First-principles data

When C$_{52}$H$_{37}$Si$_{11}$ glass (1.723 g/cm3) is calculated with r2SCAN+rVV10 (remark: a learned potential made the glass), the vibrational entropy at 300 K is 0.936 k_B per atom and the ZPE is 199 meV atom⁻¹. We ran r²SCAN on MnAgSe₂ (R3m) and found that its C_v(50 K) is 46.0 J/(mol K), its C_v(100 K) is 75.6 J/(mol K), its C_v(200 K) is 92.0 J/(mol K), its C_v(298 K) is 96.4 J/(mol K), its C_v(600 K) is 98.8 J/(mol K) and its C_v(1000 K) is 99.6 J/(mol K). When RuNdSr₂O₆ (Pc) is calculated with PET-OMat corrected by r2SCAN, by thermodynamic integration, the latent heat of melting from a potential corrected by density functional theory is 126 kJ/mol, the ΔV/V on melting (DFT-corrected MLIP) is 13.0 % and the m.p. is 1602 K. We ran r²SCAN on Al₃RhSc₂ (R3̄m) and found that its E_above_hull is 29 meV atom⁻¹, its energy of cohesion is 4.83 eV per atom, its density of states at the Fermi energy is 0.59 per eV per atom, its bare Sommerfeld coefficient is 8.40 mJ/(mol K²) and its crystallographic density D_x is 4.43 g/cm^3. We ran r²SCAN on Ni₄Ti₂HfAs₄ (Pm) and found that its E_above_hull is 11 meV atom⁻¹, its energy of cohesion is 4.93 eV per atom, its density of states at the Fermi energy is 0.18 per eV per atom, its bare Sommerfeld coefficient is 4.6 mJ/(mol K²), its crystallographic density D_x is 8.20 g/cm^3 and its DFT+SOC formation energy is -0.765 eV per atom. We ran r²SCAN on BaNd2Sc2O7 (P42/mnm) and found that its phonon contribution to the entropy (T = 50 K) is 19 J/(mol K), its phonon contribution to the entropy (T = 100 K) is 71 J/(mol K), its phonon contribution to the entropy (T = 200 K) is 180 J/(mol K), its phonon contribution to the entropy (T = 298 K) is 270 J/(mol K), its phonon contribution to the entropy (T = 600 K) is 457 J/(mol K) and its phonon contribution to the entropy (T = 1000 K) is 605 J/(mol K). When Sr₂B₆O₁₁ (P2/c) is calculated with r2SCAN+rVV10, harmonic, at constant volume, the C_V(298 K) from r2SCAN harmonic phonons is 270 J/(mol K). We ran PBEsol+DMFT on TaNb3Ir8 (P1) and found that its γ is 21.08 mJ/(mol K²). When alpha-MoB₂ (+3% equibiaxial strain in (112̄0)) is calculated with PBEsol+DMFT, the γ is 4.479 mJ/(mol K²). In experiments on unstrained MoB2 (phase not stated), the Sommerfeld coefficient is 3.39 mJ/(mol K²). When GaIn₂Ni₇As₂ (C2/m) is calculated with r²SCAN, the E_above_hull is 102 meV atom⁻¹, the energy of cohesion is 4.01 eV per atom, the density of states at the Fermi energy is 0.37 per eV per atom, the bare Sommerfeld coefficient is 10.4 mJ/(mol K²) and the crystallographic density D_x is 8.20 g/cm^3. When Ru₇Ta (P6̄m2) is calculated with r²SCAN, the phonon contribution to the entropy (T = 50 K) is 13.6 J/(mol K), the phonon contribution to the entropy (T = 100 K) is 68.8 J/(mol K), the phonon contribution to the entropy (T = 200 K) is 173.6 J/(mol K), the phonon contribution to the entropy (T = 298 K) is 245.6 J/(mol K), the phonon contribution to the entropy (T = 600 K) is 380.8 J/(mol K) and the phonon contribution to the entropy (T = 1000 K) is 481.6 J/(mol K). We ran PBEsol+DMFT on VMo₂TiSi₄ (Pmm2) and found that its γ is 14.240 mJ/(mol K²). When Ti₃AgBa₄O₁₂ (Im3̄m) is calculated with r²SCAN, the E_above_hull is 66 meV atom⁻¹, the energy of cohesion is 5.79 eV per atom, the density of states at the Fermi energy is 0.17 per eV per atom, the bare Sommerfeld coefficient is 7.8 mJ/(mol K²) and the crystallographic density D_x is 6.31 g/cm^3. When SnHPO₄ (P2₁/c) is calculated with r2SCAN+rVV10, the C_v(50 K) is 25.2 J/(mol K), the C_v(100 K) is 52.5 J/(mol K), the C_v(200 K) is 84.7 J/(mol K), the C_v(298 K) is 106.4 J/(mol K), the C_v(600 K) is 142.1 J/(mol K) and the C_v(1000 K) is 158.2 J/(mol K). When MoV₂P₃ (R32) is calculated with PBEsol+DMFT, the γ is 9.882 mJ/(mol K²). We ran r2SCAN+U, quasi-harmonic to first order, at constant pressure, with the electrons' part, if any on AlTiBO5 (P21/c) and found that its r2SCAN+U isobaric heat capacity at 300 K is 123.2 J/(mol K).